CoPdGa2 in P4/mmm was studied in r²SCAN, where its hull distance equals 47 meV/atom, its cohesive energy equals 4.00 eV/atom, its density of states at the Fermi level equals 0.31 per eV per atom, its bare electronic specific heat coefficient γ equals 2.92 mJ/(mol K²) and its ρ equals 9.65 g cm⁻³.
Ti6Bi2N in P-3m1 was studied in r²SCAN, where its hull distance equals 64 meV/atom, its cohesive energy equals 4.75 eV/atom, its density of states at the Fermi level equals 0.88 per eV per atom, its bare electronic specific heat coefficient γ equals 18.63 mJ/(mol K²), its ρ equals 7.91 g cm⁻³ and its formation energy per atom including spin-orbit coupling equals -0.559 eV/atom.
Within r²SCAN+rVV10, Tl6PaCl12 in R-3 is found to have a hull distance of 89 meV/atom, a cohesive energy of 3.35 eV/atom, a density of states at the Fermi level of 0.58 per eV per atom, a bare electronic specific heat coefficient γ of 26.0 mJ/(mol K²), a ρ of 5.10 g cm⁻³ and a formation energy per atom including spin-orbit coupling of -1.372 eV/atom.
Sr3Rh3As2 in Pnma was studied in r²SCAN, where its hull distance equals 42 meV/atom, its cohesive energy equals 4.24 eV/atom, its density of states at the Fermi level equals 0.36 per eV per atom, its bare electronic specific heat coefficient γ equals 6.72 mJ/(mol K²) and its ρ equals 6.62 g cm⁻³.